Calculated properties

vdW-DF2 gives jeppeite (K2Ti6O13) [C2/m] a unit cell volume of 565.7 Å³ and a number of atoms in the cell of 42.
HSE06 hybrid DFT predicts that NiPt$_{4}$ [C2/m] (remark: doubtful) has a unit cell volume (Z = 2) of 146.5 Å³.
r2SCAN meta-GGA predicts that KTi₂N₃ [No. 36] has a unit cell volume of 350.6 Å³, a number of formula units Z of 4 and a volume per atom of 14.61 Å³.
BLYP gives FePb$_{2}$TaO$_{6}$ [Fm$\bar{3}$m] a unit cell volume (Z = 4) of 547.3 Å³.
DFT (PBEsol) predicts that Li2BaCaH6 [Cm] has a unit cell volume of 217.6 Å³ and a number of formula units Z of 2.
r2SCAN+D3(BJ)-ATM predicts that RbSc$_{2}$Cl$_{7}$ [Cmmm] has a unit cell volume of 522.1 Å³, a number of atoms in the cell of 20 and a volume per atom of 26.10 Å³.
r2SCAN meta-GGA predicts that Ca3BN3 [P4/mmm] has a unit cell volume of 102.1 Å³ and a number of formula units Z of 1.
r2SCAN+rVV10 predicts that Cs2Ba3Cu2Sb2S10 [C2/m] has a unit cell volume of 998.6 Å³ and a number of formula units Z of 2.
PET-OMat-S (machine-learned potential) gives MoNb$_{7}$N$_{8}$ [P2/m] a unit cell volume (16 atoms) of 175.7 Å³.
r2SCAN+rVV10 gives TaCoGe [F$\bar{4}$3m] a unit cell volume of 180.2 Å³, a number of formula units Z of 4 and a volume per atom of 15.02 Å³.
DFT (PBE) gives CdZnO$_{2}$ [P$\bar{6}$m2] a unit cell volume of 56.84 Å³ and a number of atoms in the cell of 4.
r2SCAN+U gives NaHf2VF11 [C2/m] a unit cell volume (30 atoms) of 430.2 Å³.
DFT (PBE) gives rock-salt YS [Fm-3m] a unit cell volume of 169.0 Å³ and a number of atoms in the cell of 8.
DFT (PBE) gives ZnPb [Pm-3m] a unit cell volume (Z = 1) of 49.03 Å³.
r2SCAN meta-GGA gives Mg2Cd3Te5 [R3m] a unit cell volume (hexagonal axes) of 1040 Å³, a number of formula units Z of 3 and a volume per atom of 34.66 Å³.
r2SCAN meta-GGA gives Cs$_{3}$AuSn$_{4}$ [R3m] a unit cell volume (hexagonal axes, Z = 3) of 1172 Å³.